formula & symmetry & theory & remark & highest zone-center phonon [cm-1] \\
\hline
trigonal ZnSnSeO$_6$ & #149 & SevenNet-l3i5 (machine-learned potential) & without LO-TO splitting & 638 \\